Calculated properties

tetragonal AgMgZn2 [I4/mmm, no. 139] | PBEsol | elastic constant C13 70.55 GPa | elastic constant C33 97.57 GPa | elastic constant C44 47.39 GPa | Drude plasma energy (mean over directions) 7.370 eV | Drude plasma energy (in the basal plane) 7.979 eV | Drude plasma energy (along c) 5.970 eV
tetragonal Ni2Si2TiZr [P-4m2, no. 115], keeping the ZrTiPt2Si2 lattice | N12 | elastic constant C13 39.83 GPa | elastic constant C33 150.9 GPa | elastic constant C44 63.36 GPa | Poisson's ratio (Hill average) 0.187 | longitudinal speed of sound in a polycrystal 5.642 km/s | transverse speed of sound in a polycrystal 3.500 km/s
rhombohedral Bi2O4Sr3Te2 [R-3m, no. 166] | r2SCAN+D3(BJ) | elastic constant C13 24.55 GPa | elastic constant C33 59.32 GPa | elastic constant C44 14.47 GPa | Poisson's ratio (Hill average) 0.316 | longitudinal speed of sound in a polycrystal 3.344 km/s | transverse speed of sound in a polycrystal 1.735 km/s
tetragonal Pd2ZnZr [I4/mmm, no. 139] | PBEsol | elastic constant C13 141.7 GPa | elastic constant C33 240.4 GPa | elastic constant C44 64.21 GPa | Drude plasma energy (mean over directions) 2.175 eV | Drude plasma energy (in the basal plane) 2.293 eV | Drude plasma energy (along c) 1.918 eV